First-principles data

Compound; Symmetry; Functional; ωp [eV]; Fermi-surface rms of the electron group velocity [×10⁶ m/s]; ω_log [meV]; ħω̄_2 [meV]; Electron-phonon coupling constant λ times mean square phonon energy [meV²]; Phonon energy at 50% of the integrated e-ph coupling strength λ [meV]
Al₁₂Mo; #204; r2SCAN; 3.8; 0.59; 26; 30; 260; 28